Computed values

Q: What does DFT (PBEsol) give for CdZn5 in P-6m2?
A: The magnetic moment per atom is 0.00 μ_B/atom.

Q: What does r2SCAN+rVV10 give for BaMg2N2 in I4/mmm?
A: The crystal density is 4.55 g/cm^3 and the cohesive energy Ec is 3.91 eV atom⁻¹.